Calculated properties

## monoclinic C₃Cl₂O₃Os [#12]
r²SCAN+rVV10 results
electron effective mass m*: 3.40 mₑ

## RbBeI3 [C2/m]
r²SCAN+rVV10 results
electron effective mass m*: 0.75 mₑ

## Sc2S2Te [Immm], +3% biaxial strain in the (001) plane
DFT-PBEsol results
electron effective mass m*: 0.51 mₑ

## FrRbO2 [C2/c]
r²SCAN+rVV10 results
electron effective mass m*: 0.95 mₑ